Simulation summary

SnPO3F [P21/c] by r2SCAN+rVV10 shifted to the HSE06 gap => refractive index at 589 nm (at 28° from c) 1.78, refractive index at 589 nm (along b) 1.81, refractive index at 589 nm (at 36° from a) 1.84
LiGeSbTe₃ [P3m1] by r2SCAN shifted to the HSE06 gap + spin-orbit coupling => refractive index at 589 nm (across c) 5.67, refractive index at 589 nm (along c) 7.30
C₁₃H₁₃NO₃ [P2₁] by r2SCAN+rVV10 shifted to the HSE06 gap => refractive index at 589 nm (at 39° from c) 1.60, refractive index at 589 nm (at 37° from a) 1.82, refractive index at 589 nm (along b) 1.86
GdCuOS [P4/nmm] by r2SCAN shifted to the HSE06 gap => refractive index at 589 nm (across c) 2.71, refractive index at 589 nm (along c) 2.58
LaHTe [P-6m2] by r2SCAN shifted to the HSE06 gap => refractive index at 589 nm (across c) 3.04, refractive index at 589 nm (along c) 3.19
NiCr(PO₄)₂ [P2₁/m] by r2SCAN+U shifted to the HSE06 gap => refractive index at 589 nm (at 6° from a) 2.04, refractive index at 589 nm (along b) 1.97, refractive index at 589 nm (nearly perpendicular to the ab plane) 3.72
Ba3Gd4O9 [R3] by r2SCAN shifted to the HSE06 gap => refractive index at 589 nm (across c) 1.99, refractive index at 589 nm (along c) 2.01
AcCrTeO6 [P312] by r2SCAN+U shifted to the HSE06 gap => refractive index at 589 nm (across c) 1.96, refractive index at 589 nm (along c) 1.90
CsGaHfCl₆ [P-31c] by r2SCAN+rVV10 shifted to the HSE06 gap => refractive index at 589 nm (across c) 1.85, refractive index at 589 nm (along c) 1.75
Rb₂PdBr₄Cl₂ [I4/mmm] by r2SCAN+rVV10 shifted to the HSE06 gap => refractive index at 589 nm (across c) 3.11, refractive index at 589 nm (along c) 2.40
AcZnPa₂N₅ [I4/mcm] by r2SCAN shifted to the HSE06 gap => refractive index at 589 nm (across c) 3.56, refractive index at 589 nm (along c) 3.28
CsLi2TaSe4 [Ama2] by r2SCAN+rVV10 shifted to the HSE06 gap => refractive index at 589 nm (along a) 2.24, refractive index at 589 nm (along b) 2.25, refractive index at 589 nm (along c) 2.29
CsPO2Cl2 [Pnma] by r2SCAN shifted to the HSE06 gap => refractive index at 589 nm (along a) 1.68, refractive index at 589 nm (along b) 1.62, refractive index at 589 nm (along c) 1.66
CuAlF5 [Immm] by r2SCAN shifted to the HSE06 gap => refractive index at 589 nm (along a) 1.43, refractive index at 589 nm (along b) 1.41, refractive index at 589 nm (along c) 1.44
Tl₄AtBr₃ [Cmmm] by r2SCAN shifted to the HSE06 gap + spin-orbit coupling => refractive index at 589 nm (along a) 2.77, refractive index at 589 nm (along b) 2.77, refractive index at 589 nm (along c) 2.81
C21H14ClFO2 [P-1] by r2SCAN+rVV10 shifted to the HSE06 gap => refractive index at 589 nm (at 48° from b) 1.65, refractive index at 589 nm (at 34° from a) 1.87, refractive index at 589 nm (at 41° from c) 2.36
Sr3Pm2UP6 [C2/m] by r2SCAN+rVV10 shifted to the HSE06 gap => refractive index at 589 nm (perpendicular to the ab plane) 3.19, refractive index at 589 nm (along a) 4.13, refractive index at 589 nm (along b) 4.18
GaAlS3 [P21/m] by r2SCAN+rVV10 shifted to the HSE06 gap => refractive index at 589 nm (at 5° from c) 2.38, refractive index at 589 nm (along b) 2.46, refractive index at 589 nm (nearly perpendicular to the bc plane) 2.47
CeCoPa2O8 [P2/m] by r2SCAN+U shifted to the HSE06 gap => refractive index at 589 nm (along a) 2.35, refractive index at 589 nm (along b) 2.37, refractive index at 589 nm (perpendicular to the ab plane) 2.42
C₂₄H₃₀Cl₂N₆Pd [P-1] by r2SCAN+rVV10 shifted to the HSE06 gap => refractive index at 589 nm (at 39° from a) 1.69, refractive index at 589 nm (at 22° from b) 1.75, refractive index at 589 nm (at 44° from c) 1.83
Be₃(PO₄)₂ [C2/c] by r2SCAN shifted to the HSE06 gap => refractive index at 589 nm (nearly perpendicular to the bc plane) 1.60, refractive index at 589 nm (along b) 1.61, refractive index at 589 nm (at 6° from c) 1.62
Ba3TeO6 [R-3] by r2SCAN shifted to the HSE06 gap => refractive index at 589 nm (across c) 1.86, refractive index at 589 nm (along c) 1.84
CsAuH₄ [C2/c] by r2SCAN shifted to the HSE06 gap => refractive index at 589 nm (at 7° from c) 1.70, refractive index at 589 nm (along b) 1.77, refractive index at 589 nm (nearly perpendicular to the bc plane) 1.82
CsMnSn₂Cl₈ [P-1] by r2SCAN+U+rVV10 shifted to the HSE06 gap => refractive index at 589 nm (at 29° from b) 1.91, refractive index at 589 nm (at 38° from a) 2.03, refractive index at 589 nm (at 44° from c) 2.15